Calculated properties

## Ta5Cu (C2/m, No. 12)
BEEF-vdW results
unit-cell volume: 209.8 Å³
number of atoms in the cell: 12
volume per atom: 17.49 Å³

## LaTaO4 (P2/c)
HSE results
unit-cell volume: 164.9 Å³
number of atoms in the cell: 12

## Hf6NiPt (Pm-3)
LDA results
unit-cell volume (Z = 1): 144.7 Å³

## Zn2SiS4 (I-42m, No. 121)
r²SCAN results
unit-cell volume: 289.5 Å³
number of formula units Z: 2

## Ca2Fe2O5 (Pnma)
r²SCAN results
unit-cell volume: 444.6 Å³
number of atoms in the cell: 36

## Zr2HfSnTe8 (P2/m)
GGA-PBE results
unit-cell volume: 402.4 Å³
number of formula units Z: 1

## Zn2SnGeP4 (I-4, No. 82)
r²SCAN results
unit-cell volume (16 atoms): 339.7 Å³
volume per atom: 21.23 Å³

## BaAg2S2 (P-3m1, No. 164)
GGA-PBEsol results
unit-cell volume (Z = 1): 115.2 Å³

## WRuIrRh (Pmmm)
r²SCAN+rVV10 results
unit-cell volume (Z = 1): 56.29 Å³

## Mo2IrNi (P4/mmm)
r²SCAN+rVV10 results
unit-cell volume: 55.03 Å³
number of formula units Z: 1

## BaBi2Al4O12 (I4/m, No. 87)
r²SCAN results
unit-cell volume: 905.2 Å³
number of formula units Z: 4
volume per atom: 11.91 Å³

## Ti4MoIr3 (I4/mmm)
PET-OMat-S (machine-learned potential) results
unit-cell volume: 242.4 Å³
number of formula units Z: 2

## LiBa2Pt3 (R-3m, No. 166)
rev-vdW-DF2 results
unit-cell volume (hexagonal axes, 18 atoms): 382.0 Å³

## SrIn2As2 (P6_3/mmc, No. 194)
optB86b-vdW results
unit-cell volume (Z = 2): 284.7 Å³

## La2S3 (Fddd)
r²SCAN results
unit-cell volume: 2546 Å³
number of atoms in the cell: 80

## TaNbRu2 (P4/mmm, No. 123)
rSCAN results
unit-cell volume (4 atoms): 63.41 Å³

## A15 Nb3Ga
r²SCAN results
unit-cell volume (Z = 2): 137.7 Å³
volume per atom: 17.21 Å³

## Rb2Mg2BiAs (Imma)
HSE results
unit-cell volume (24 atoms): 786.8 Å³
volume per atom: 32.78 Å³

## Li3Sc3As4 (R-3m, No. 166)
r²SCAN results
unit-cell volume (hexagonal axes): 530.4 Å³
number of atoms in the cell: 30

## Zn2GaO2(BO3) (Pbam, No. 55)
r²SCAN results
unit-cell volume: 343.1 Å³
number of formula units Z: 4

## Ge5SiN8 (R-3m, No. 166)
PET-MAD-S 1.6 (machine-learned potential) results
unit-cell volume (hexagonal axes): 402.1 Å³
number of formula units Z: 3
volume per atom: 9.573 Å³

## MnCo (R-3m, No. 166)
MEAM (force field) results
remark: not the ground state
unit-cell volume (hexagonal axes): 69.07 Å³
number of atoms in the cell: 6

## KCN (potassium cyanide) (Cc, No. 9)
GGA-PBEsol results
unit-cell volume (Z = 4): 271.3 Å³
volume per atom: 22.61 Å³

## wurtzite AlP (P63mc)
PET-OMat-S+D3(BJ) (machine-learned potential) results
unit-cell volume: 81.06 Å³
number of atoms in the cell: 4

## VWTaC3 (P3m1)
PET-OMAD-S (machine-learned potential) results
unit-cell volume (Z = 1): 60.05 Å³

## GeSb12O20 (I23, No. 197)
HSE results
unit-cell volume (Z = 2): 991.3 Å³

## Al3AsO6 (P2_1/m, No. 11)
r²SCAN+rVV10 results
unit-cell volume: 209.6 Å³
number of atoms in the cell: 20
volume per atom: 10.48 Å³

## Cs2MnF4 (P21/m)
GGA-PBE results
unit-cell volume: 366.7 Å³
number of formula units Z: 2

## Ca6PdZn5 (Cmmm, No. 65)
r²SCAN results
unit-cell volume: 571.9 Å³
number of atoms in the cell: 24
volume per atom: 23.83 Å³

## rock-salt strontium monotelluride
r²SCAN+D3(BJ) results
unit-cell volume: 296.1 Å³
number of formula units Z: 4
volume per atom: 37.01 Å³

## rhombohedral perovskite potassium metaniobate
optB88-vdW results
unit-cell volume (hexagonal axes, 15 atoms): 198.8 Å³
volume per atom: 13.25 Å³

## LiPd3Sn2 (P6/mmm)
r²SCAN results
unit-cell volume: 118.5 Å³
number of formula units Z: 1